When CrSbO4 in I41md (double counting: following, kelvin: 600) is calculated with PBEsol+DMFT at 600 K, the share of the density of states projected onto magnetic ions at the poorer gap edge in dynamical mean-field theory (0 if there is no gap or a wide band sets it) is 0.0 %.
We ran PBEsol+DMFT at 600 K with U = 8.5 eV and a fixed double counting on tetragonal Co₄Ge₄La₃ in No. 139 (u: 8.5, double counting: fixed, kelvin: 600) and found that its share of the density of states projected onto magnetic ions at the poorer gap edge in dynamical mean-field theory (0 if there is no gap or a wide band sets it) is 0.0 %.
When CoB2O4 in I-4 (double counting: following, kelvin: 600) is calculated with PBEsol+DMFT at 600 K, the share of the density of states projected onto magnetic ions at the poorer gap edge in dynamical mean-field theory (0 if there is no gap or a wide band sets it) is 81 % and the DMFT lasting moment m averaged over the Co sites is 2.9 μB.
We ran PBEsol+DMFT at 600 K on tetragonal Ba₂O₄Rh in No. 139 (double counting: following, kelvin: 600) and found that its share of the density of states projected onto magnetic ions at the poorer gap edge in dynamical mean-field theory (0 if there is no gap or a wide band sets it) is 0.0 %.
When K2NiF4-type FeO₄Sr₂ (double counting: following, kelvin: 600) is calculated with PBEsol+DMFT at 600 K, the share of the density of states projected onto magnetic ions at the poorer gap edge in dynamical mean-field theory (0 if there is no gap or a wide band sets it) is 0.0 %.
We ran PBEsol+DMFT at 600 K on Ruddlesden-Popper CoO₄Sr₂ (double counting: following, kelvin: 600) and found that its share of the density of states projected onto magnetic ions at the poorer gap edge in dynamical mean-field theory (0 if there is no gap or a wide band sets it) is 0.0 %.
When tetragonal Ir₆Mn₆Re in No. 139 (double counting: fixed, kelvin: 600) is calculated with PBEsol+DMFT at 600 K with a fixed double counting, the share of the density of states projected onto magnetic ions at the poorer gap edge in dynamical mean-field theory (0 if there is no gap or a wide band sets it) is 0.0 %.
When Mo2Mn3Si in P63/mmc (double counting: fixed, kelvin: 600) is calculated with PBEsol+DMFT at 600 K with a fixed double counting, the share of the density of states projected onto magnetic ions at the poorer gap edge in dynamical mean-field theory (0 if there is no gap or a wide band sets it) is 0.0 % and the DMFT lasting moment m averaged over the Mn sites is 1.3 μB.
We ran PBEsol+DMFT at 600 K on rhombohedral CaMnO₂ in No. 166 (double counting: following, kelvin: 600) and found that its share of the density of states projected onto magnetic ions at the poorer gap edge in dynamical mean-field theory (0 if there is no gap or a wide band sets it) is 0.0 % and its DMFT lasting moment m averaged over the Mn sites is 4.9 μB.
When trigonal Co₅Ni in No. 164 (double counting: fixed, kelvin: 600) is calculated with PBEsol+DMFT at 600 K with a fixed double counting, the share of the density of states projected onto magnetic ions at the poorer gap edge in dynamical mean-field theory (0 if there is no gap or a wide band sets it) is 0.0 % and the DMFT lasting moment m averaged over the Co sites is 1.2 μB.
We ran PBEsol+DMFT at 600 K with J = 0.3 eV on FeNbI6 in P-31m (j: 0.3, double counting: following, kelvin: 600) and found that its share of the density of states projected onto magnetic ions at the poorer gap edge in dynamical mean-field theory (0 if there is no gap or a wide band sets it) is 11 %.
When monoclinic CoNa₂O₃ in No. 12 (double counting: following, kelvin: 600) is calculated with PBEsol+DMFT at 600 K, the share of the density of states projected onto magnetic ions at the poorer gap edge in dynamical mean-field theory (0 if there is no gap or a wide band sets it) is 0.0 %.
When monoclinic Co₃Ni₂Rh in No. 12 (double counting: fixed, kelvin: 600) is calculated with PBEsol+DMFT at 600 K with a fixed double counting, the share of the density of states projected onto magnetic ions at the poorer gap edge in dynamical mean-field theory (0 if there is no gap or a wide band sets it) is 0.0 %.
We ran PBEsol+DMFT at 600 K on tetragonal BaO₄SrV in No. 129 (double counting: following, kelvin: 600) and found that its share of the density of states projected onto magnetic ions at the poorer gap edge in dynamical mean-field theory (0 if there is no gap or a wide band sets it) is 0.0 %.
When monoclinic F₃FeFr in No. 15 (double counting: following, kelvin: 600) is calculated with PBEsol+DMFT at 600 K, the share of the density of states projected onto magnetic ions at the poorer gap edge in dynamical mean-field theory (0 if there is no gap or a wide band sets it) is 96 %.
When inverse Heusler Fe₂NiSi (double counting: fixed, kelvin: 600) is calculated with PBEsol+DMFT at 600 K with a fixed double counting, the share of the density of states projected onto magnetic ions at the poorer gap edge in dynamical mean-field theory (0 if there is no gap or a wide band sets it) is 0.0 %.